Computed values

r2SCAN+U gives Ti2CoBa2O7 [P-421m, No. 113] a formation enthalpy of -2.99 eV atom⁻¹.
PBEsol gives NaP3 [R-3m, No. 166] a formation enthalpy of 0.31 eV atom⁻¹.
PBEsol predicts that CuKTe [P4/nmm, No. 129] has a formation enthalpy of -0.50 eV atom⁻¹.
r2SCAN gives La4Y7Mg7Zn2 [P4mm] (no spin) a formation enthalpy of -0.14 eV atom⁻¹.
r2SCAN+rVV10 gives SnPdS [Pmn21, No. 31] a formation enthalpy of -0.55 eV atom⁻¹.
r2SCAN+rVV10 gives InPb2S2Cl [P3m1, No. 156] a formation enthalpy of -0.75 eV atom⁻¹.
r2SCAN gives WTaN2 [P3m1] a formation enthalpy of -0.45 eV atom⁻¹.
r2SCAN gives AlNa5Si2O8 [C2, No. 5] a formation enthalpy of -2.58 eV atom⁻¹.
r2SCAN predicts that NiWSi [Imma, No. 74] has a formation enthalpy of -0.39 eV atom⁻¹.
r2SCAN predicts that MnNdO3 [Pnma, No. 62] has a formation enthalpy of -2.96 eV atom⁻¹.
r2SCAN predicts that CoSr3O5 [P63, No. 173] has a formation enthalpy of -2.43 eV atom⁻¹.
r2SCAN predicts that MgYbGe [Pnma, No. 62] has a formation enthalpy of -0.66 eV atom⁻¹.